Calculated properties

At the MACE-MPA-0 (machine-learned potential) level, La4SnSe3 (I4/mmm) shows a lowest optical phonon at the zone centre (negative if imaginary) of 62.34 cm⁻¹.
According to HSE12s, PdCoO2 delafossite (uniaxially strained by +1.5% along [0001]) has a lowest optical phonon at the zone centre (negative if imaginary) of 174.8 cm⁻¹.
According to r2SCAN+U, Mg14CoFeO16 (P4/mmm) has a bulk modulus of 169 GPa.
At the HSE level, interstitial O in Tb3WO6(BO3) (P63) (remark: 4f levels left out) shows a transition level above valence band (+2/+1) of 0.73 eV, a transition level below conduction band (+2/+1) of 4.13 eV, a transition level above valence band (+1/0) of 1.14 eV, a transition level below conduction band (+1/0) of 3.72 eV, a transition level above valence band (0/-2) of 2.96 eV and a transition level below conduction band (0/-2) of 1.90 eV.
According to r²SCAN, magnesium fluorosilicate (R-3) has an electron Frohlich coupling of 3.06, an electron polaron binding of 246 meV, an electron polaron mass of 1.1 m_e and a mean longitudinal polar phonon of 77 meV.
According to PET-MAD-S 1.6 (machine-learned potential), Zr6MoW3 (Amm2) has a volume of 19.9 Å³/atom.
According to r²SCAN, the (11-20) surface of Co6Si2B (P-62m) has a surface energy of 2.33 J/m2.
At the r2SCAN+rVV10 level, a randomly substituted solid solution of Mo0.897W0.103S2 (R3m) shows a volume of 18.1 Å³/atom.
At the HSE06 + SOC level, SbSe2 (C2/m) shows a undoped Seebeck coefficient (best conducting, 600 K) of -656 μV/K, a undoped Seebeck coefficient (best conducting, 900 K) of -494 μV/K, a undoped Seebeck coefficient (second, 600 K) of 246 μV/K, a undoped Seebeck coefficient (second, 900 K) of 236 μV/K, a undoped Seebeck coefficient (third, 600 K) of 31 μV/K and a undoped Seebeck coefficient (third, 900 K) of 43 μV/K.
At the HSE06 + SOC level, the junction between Al0.0625Ga0.9375P and AlP0.9375Sb0.0625 on a (001) GaP substrate shows an electron barrier from the first layer into the second of -0.610 eV, a hole barrier from the first layer into the second of 0.127 eV, a calculated first layer's gap of 2.225 eV and a calculated second layer's gap of 1.742 eV.
At the MGGAC level, SmTlS2 (R-3m) shows a density of states within about 0.2 eV of the Fermi level of 1.204 states/eV per atom, a mean Fermi velocity of 0.879 10⁵ m/s, a spin polarisation near the Fermi level of 93.73 % and a largest spin moment on one atom of 4.999 μB.
According to r2SCAN+rVV10, TiCu4As2P2 (P-3m1) has a density of 6.04 g/cm³, a cohesive energy of 4.18 eV/atom and a states at Fermi level of 0.279 per eV per atom.
According to r²SCAN, Cr3Se2S2 (C2/m) has a mean Bader basin volume (Cr) of 10.6 Å³, a mean Bader basin volume (Se) of 26.0 Å³ and a mean Bader basin volume (S) of 22.7 Å³.
At the r²SCAN level, europium(III) fluoride (Pnma) shows a mean phonon frequency (Eu) of 144 cm-1 and a mean phonon frequency (F) of 282 cm-1.
According to r²SCAN, Y4Sc2WO12 (P1) (remark: doubtful) has a mean electron mass of 4.11 m_e.
According to r2SCAN and HSE06, ZnMnAl4Se8 (C2) has a largest longitudinal e of 0.11 C/m², a largest longitudinal d of 1.7 pC/N, a largest shear d of 3.8 pC/N, a size of hydrostatic d of 0.0 pC/N, a largest longitudinal g of 23.3 mV m/N and a largest thickness coupling k2 of 0.2 %.